mercury cadmium oxide HgCdO2 [Cm, No. 8] by HSE -> magnetic moment 0.00 μB per formula unit
intermetallic Sc6Rh5 [Immm, No. 71] by r²SCAN -> magnetic moment 0.00 μB/formula unit
Ba4O18Sb3Sr2Y3 [P1, No. 1] by r²SCAN -> net moment 0.00 μB/formula unit
MnFe2S4 [C2/m] by HSE12 (remark: doubtful: the cells may be in different spin or electronic states, so their differences needn't come from the stated change; another spin order may be lower) -> total magnetic moment 5.27 μB per formula unit
GdIrBi [Pnma] by r²SCAN (remark: the magnetic order is undecided) -> net magnetic moment 0.00 μB/formula unit
rubidium potassium iron chloride RbKFeCl4 [P21, No. 4] by r2SCAN+U+rVV10 -> total magnetic moment per formula unit 0.00 μB
AlF3 [R3m] by r²SCAN -> total spin moment per formula unit 0.00 μB
intermetallic EuPb [P4/mmm, No. 123] by r²SCAN -> magnetic moment 0.00 μB/formula unit
SrSnO2 [Pmmn] by rev-vdW-DF2 -> net magnetic moment 0.00 μB/formula unit
CrF6Xe [P21/c, No. 14] by r2SCAN+rVV10 -> net moment per formula unit 0.00 μB
O2SVZn [P4/mmm, No. 123] by DFT-LDA -> magnetic moment 0.38 μB/formula unit
rubidium copper iodide RbCu2I3 [Pnma, No. 62] by r2SCAN+rVV10 -> magnetic moment 0.00 μB/formula unit